A sheet of TiSn3S7Se (space group Pm) (2 layers) was studied in rev-vdW-DF2 (remark: doubtful), where its valence band maximum below the vacuum level equals 6.2 eV.

SrCa2Cu6 (space group P6/mmm) was studied in r2SCAN, where its spectral extent of optical hyperbolicity equals 0.00 eV and its mean interband ε″ (800–2500 nm) equals 17.

Y3Rh4Ge4 (space group Immm) was studied in r2SCAN, where its modulus of elasticity in shear equals 65.0 GPa, its tensile modulus equals 169 GPa, its ν equals 0.30, its theoretical density equals 8.15 g/cm³, its modulus of hydrostatic compression equals 142 GPa and its universal elastic anisotropy index equals 0.26.

Within r2SCAN+rVV10 with HSE06 band edges, R-3c AlF3(01-12) on Fm-3m Li2S(111) is found to have a hole barrier from AlF3 into Li2S of -8.46 eV and an electron barrier from Li2S into AlF3 of -2.04 eV.

Y3CoAl3 (space group C2/m) was studied in r2SCAN, where its Y 4d contribution to N(EF) in states per eV per Y atom equals 0.85, its Co 3d contribution to N(EF) in states per eV per Co atom equals 0.57 and its Al 3p contribution to N(EF) in states per eV per Al atom equals 0.34.

Within r2SCAN, TaNbPd (space group I4mm) is found to have an average Ta Bader charge of 0.41 e, an average Nb Bader charge of 0.51 e and an average Pd Bader charge of -0.91 e.

Within r2SCAN, Cs2LiCrH6 (space group P-3m1) is found to have a conduction-band effective mass of 1.20 m_e.

Within SevenNet-0 (machine-learned potential), MnGa2S4 (space group I-4) (-1.5% biaxial strain parallel to (001)) (remark: without LO-TO splitting) is found to have an ω_max(Γ) of 316 cm^-1.